compound, symmetry, theory, volume of the conventional unit cell [Å³], number of formula units Z
RhPtZnCd, Pmmm, hybrid DFT (HSE06), 61.30, 1